Calculated properties

r²SCAN gives Li8PuO6 in R-3 an energy above hull of 16 meV/atom, a cohesive energy of 4.48 eV/atom, a density of 4.59 g/cm³ and a formation energy with spin-orbit coupling of -2.298 eV/atom. Measurements on it find a density of 4.42 g/cm³ (hexagonal).
r²SCAN+rVV10 gives CH₆MnN₁₀ in P2₁/c an energy above hull of 301 meV/atom, a cohesive energy of 4.02 eV/atom and a density of 1.85 g/cm³.